Simulation summary

With r2SCAN+rVV10, we obtain for Mn2CrSe6 [C2/m] an average phonon frequency of the Mn atoms of 214 cm-1, an average phonon frequency of the Cr atoms of 196 cm-1 and an average phonon frequency of the Se atoms of 144 cm-1.

Calculations on CaCoP₂O₇ [P-1] (absolute temperature 300 K) with r2SCAN+U yield a lattice contribution to the thermal conductivity along a within one grain of size 100 nm of 1.5 W/(m·K), a κL ∥ b (within one 100 nm grain) of 1.9 W/(m·K) and a κL along c in a single 100 nm grain of 1.8 W/(m·K).

With hybrid DFT (HSE06), we obtain for Te on Ag's site in Ag2TeS3 [Cc] (site 4a at 0.0 0.28 0.46) a (3+/1+) defect level above the top of the valence band of 0.18 eV, a (3+/1+) defect level below the bottom of the conduction band of 2.09 eV, a (1+/1-) defect level above the top of the valence band of 1.11 eV and a (1+/1-) defect level below the bottom of the conduction band of 1.17 eV.

With DFT (r2SCAN), we obtain for ordered Ga₀.₃₇₅Al₀.₆₂₅ [Cmmm] a ΔHf of 0.07 eV atom⁻¹.